DFT results

1. zinc-blende GaAs (F-43m), Be on Ga's site: HSE06 (remark: shallow levels aren't counted) stable charge state for all Fermi levels in the gap -1 e